Q: What does DFT (r2SCAN) give for the (010) surface of CrB-type LaGa (Cmcm) (remark: on (010), with the saddle 1.77 eV below the gas)?
A: The r2SCAN activation energy for CO2 dissociation from the gas phase is 0.00 eV.